Computed values

[DFT-r2SCAN] TaV₄Fe₅ (space group P4/mmm): electron occupation of the 5d subshell per tantalum atom = 4.1, DOS-weighted average of E − EF over occupied Ta 5d states = -2.60 eV, electron occupation of the 3d subshell per vanadium atom = 3.9, DOS-weighted average of E − EF over occupied V 3d states = -2.37 eV, electron occupation of the 3d subshell per iron atom = 6.7, DOS-weighted average of E − EF over occupied Fe 3d states = -2.85 eV
[r²SCAN+U+rVV10] RbNaCo₂Cl₆ (space group C2/c): electron occupation of the 4p subshell per rubidium atom = 6.0, occupied Rb 4p band center relative to the valence band maximum = -8.88 eV, electron occupation of the 3d subshell per cobalt atom = 7.2, occupied Co 3d band center relative to the valence band maximum = -2.90 eV, electron occupation of the 3p subshell per chlorine atom = 5.6, occupied Cl 3p band center relative to the valence band maximum = -1.76 eV
[DFT-r2SCAN] Nb2Ni3Pt3 (space group R32): electron occupation of the 4d subshell per niobium atom = 4.2, DOS-weighted average of E − EF over occupied Nb 4d states = -3.03 eV, electron occupation of the 3d subshell per nickel atom = 8.8, DOS-weighted average of E − EF over occupied Ni 3d states = -1.87 eV, electron occupation of the 5d subshell per platinum atom = 8.9, DOS-weighted average of E − EF over occupied Pt 5d states = -3.88 eV
[DFT-r2SCAN] Ti₆AlGe₃ (space group Cmcm): electron occupation of the 3d subshell per titanium atom = 3.0, DOS-weighted average of E − EF over occupied Ti 3d states = -1.45 eV, electron occupation of the 3p subshell per aluminum atom = 2.5, DOS-weighted average of E − EF over occupied Al 3p states = -2.56 eV, electron occupation of the 4s subshell per germanium atom = 1.3, DOS-weighted average of E − EF over occupied Ge 4s states = -9.25 eV
[DFT-r2SCAN] Y4Rh7Sb6 (space group Im-3m): electron occupation of the 5p subshell per antimony atom = 3.4, DOS-weighted average of E − EF over occupied Sb 5p states = -4.18 eV
[DFT-r2SCAN] Mn₂Cu₃Ge (space group P6₃/mmc): electron occupation of the 3d subshell per manganese atom = 5.5, DOS-weighted average of E − EF over occupied Mn 3d states = -3.47 eV, electron occupation of the 3d subshell per copper atom = 9.7, DOS-weighted average of E − EF over occupied Cu 3d states = -3.54 eV, electron occupation of the 4s subshell per germanium atom = 1.6, DOS-weighted average of E − EF over occupied Ge 4s states = -9.50 eV
[DFT-r2SCAN] LaCo₂Al₉ (space group P6/mmm): electron occupation of the 5d subshell per lanthanum atom = 2.0, DOS-weighted average of E − EF over occupied La 5d states = -2.69 eV, electron occupation of the 4f subshell per lanthanum atom = 0.2, DOS-weighted average of E − EF over occupied La 4f states = -1.55 eV, electron occupation of the 3d subshell per cobalt atom = 8.1, DOS-weighted average of E − EF over occupied Co 3d states = -2.53 eV
[DFT-r2SCAN] La3Sc (space group I4/mmm): electron occupation of the 5d subshell per lanthanum atom = 2.5, DOS-weighted average of E − EF over occupied La 5d states = -0.89 eV, electron occupation of the 4f subshell per lanthanum atom = 0.1, DOS-weighted average of E − EF over occupied La 4f states = -0.51 eV, electron occupation of the 3d subshell per scandium atom = 1.5, DOS-weighted average of E − EF over occupied Sc 3d states = -0.68 eV
[DFT-r2SCAN] Ag₃ZnAl₄ (space group Immm): electron occupation of the 4d subshell per silver atom = 9.7, DOS-weighted average of E − EF over occupied Ag 4d states = -6.04 eV, electron occupation of the 3d subshell per zinc atom = 10, DOS-weighted average of E − EF over occupied Zn 3d states = -7.89 eV, electron occupation of the 3p subshell per aluminum atom = 2.4, DOS-weighted average of E − EF over occupied Al 3p states = -3.89 eV
[DFT-r2SCAN] FeCoP₂ (space group P2₁/m): electron occupation of the 3d subshell per iron atom = 7.1, DOS-weighted average of E − EF over occupied Fe 3d states = -2.19 eV, electron occupation of the 3d subshell per cobalt atom = 8.0, DOS-weighted average of E − EF over occupied Co 3d states = -2.50 eV, electron occupation of the 3p subshell per phosphorus atom = 3.5, DOS-weighted average of E − EF over occupied P 3p states = -5.27 eV
[r²SCAN+U] ZnNiRhO₄ (space group Imma): electron occupation of the 2p subshell per oxygen atom = 5.1, DOS-weighted average of E − EF over occupied O 2p states = -4.18 eV
[DFT-r2SCAN] SrNiGe (space group Pnma): electron occupation of the 3d subshell per nickel atom = 9.0, DOS-weighted average of E − EF over occupied Ni 3d states = -1.96 eV, electron occupation of the 4s subshell per germanium atom = 1.6, DOS-weighted average of E − EF over occupied Ge 4s states = -8.65 eV, electron occupation of the 4p subshell per germanium atom = 3.6, DOS-weighted average of E − EF over occupied Ge 4p states = -2.51 eV
[DFT-r2SCAN] Nb₆SbTe (space group Pm-3): electron occupation of the 4d subshell per niobium atom = 4.4, DOS-weighted average of E − EF over occupied Nb 4d states = -2.20 eV, electron occupation of the 5s subshell per antimony atom = 1.3, DOS-weighted average of E − EF over occupied Sb 5s states = -10.98 eV, electron occupation of the 5p subshell per antimony atom = 3.3, DOS-weighted average of E − EF over occupied Sb 5p states = -4.51 eV
[DFT-r2SCAN] Sc3TaRu4 (space group I4/mmm): electron occupation of the 3d subshell per scandium atom = 1.8, DOS-weighted average of E − EF over occupied Sc 3d states = -1.94 eV, electron occupation of the 5d subshell per tantalum atom = 3.7, DOS-weighted average of E − EF over occupied Ta 5d states = -2.67 eV, electron occupation of the 4d subshell per ruthenium atom = 7.5, DOS-weighted average of E − EF over occupied Ru 4d states = -2.02 eV
[DFT-r2SCAN] LaPdBeN (space group P4/nmm): electron occupation of the 5d subshell per lanthanum atom = 1.5, DOS-weighted average of E − EF over occupied La 5d states = -3.28 eV, electron occupation of the 4f subshell per lanthanum atom = 0.2, DOS-weighted average of E − EF over occupied La 4f states = -2.86 eV, electron occupation of the 4d subshell per palladium atom = 9.2, DOS-weighted average of E − EF over occupied Pd 4d states = -3.65 eV
[DFT-r2SCAN] AlGe (space group Imm2): electron occupation of the 3p subshell per aluminum atom = 1.8, DOS-weighted average of E − EF over occupied Al 3p states = -4.15 eV, electron occupation of the 4s subshell per germanium atom = 1.3, DOS-weighted average of E − EF over occupied Ge 4s states = -8.52 eV, electron occupation of the 4p subshell per germanium atom = 2.9, DOS-weighted average of E − EF over occupied Ge 4p states = -2.84 eV